First-principles data

Crystal; Space group; System; Functional; Electronic heat capacity coefficient γ [mJ/(mol K²)]
Ir5Ru; P4/mmm; -; PBEsol+DMFT; 13.140
NbVN₂; Pmm2, no. 25; superlattice with 3/3 periodicity; PBEsol+DMFT; 1.912